Q: What does PET-OMAD-S (machine-learned potential) give for cubic tantalum trialuminide (Pm3̄m)?
A: The unit cell volume is 62.54 Å³ and the number of atoms in the cell is 4.

Task: estimate the r2SCAN result for hexagonal Y₅Pb₃ (P6₃/mcm).
Answer: cell volume 471.7 Å³ and number of atoms in the cell 16